Calculated properties

At the r²SCAN+rVV10 level, TlYP2Se6 (P21) shows a band centre from the valence band top (filled shells, Se 4p) of -2.58 eV.

At the r²SCAN+rVV10 level, BaAs2S4 (Cc) shows a band centre from the valence band top (filled shells, S 3p) of -2.17 eV.

At the r²SCAN+rVV10 level, TlK3Br6 (P21/c) shows a band centre from the valence band top (filled shells, Br 4p) of -0.79 eV.

According to r²SCAN+rVV10, SnCdAsP (Cc) has a band centre from the valence band top (filled shells, As 4s) of -10.71 eV, an electrons per atom (filled shells, As 4p) of 4.0, a band centre from the valence band top (filled shells, As 4p) of -2.50 eV, an electrons per atom (filled shells, P 3p) of 4.1 and a band centre from the valence band top (filled shells, P 3p) of -2.77 eV.

According to DFT-r2SCAN, PuMnNa2S4 (P2/m) has a band centre from the valence band top (filled shells, S 3p) of -2.56 eV.

At the r²SCAN+rVV10 level, CrSbS3 (P21/m) shows a band centre from the valence band top (filled shells, S 3p) of -3.88 eV.

At the r²SCAN+rVV10 level, Cu2TlCsI4 (I222) shows a band centre from the valence band top (filled shells, Cu 3d) of -1.07 eV, an electrons per atom (filled shells, I 5p) of 5.4 and a band centre from the valence band top (filled shells, I 5p) of -2.09 eV.

According to r²SCAN+U, In2CeCsBr6 (R3) has a band centre from the valence band top (filled shells, In 5s) of -2.42 eV, an electrons per atom (filled shells, In 5p) of 0.8, an electrons per atom (filled shells, Br 4p) of 5.4 and a band centre from the valence band top (filled shells, Br 4p) of -2.30 eV.

At the r²SCAN+rVV10 level, BaAgTlCl6 (P312) shows a band centre from the valence band top (filled shells, Ba 5p) of -11.92 eV, an electrons per atom (filled shells, Cl 3p) of 5.6 and a band centre from the valence band top (filled shells, Cl 3p) of -2.53 eV.

At the r²SCAN+rVV10 level, RbSbH2Br8 (P-1) shows a band centre from the valence band top (filled shells, H 1s) of -5.03 eV, an electrons per atom (filled shells, Br 4p) of 5.3 and a band centre from the valence band top (filled shells, Br 4p) of -1.56 eV.

According to r²SCAN+rVV10, TaCu2KSe4 (Ama2) has a band centre from the valence band top (filled shells, Se 4p) of -2.99 eV.

At the r²SCAN+rVV10 level, CuAcCl4 (I41/a) shows a band centre from the valence band top (filled shells, Cl 3p) of -4.09 eV.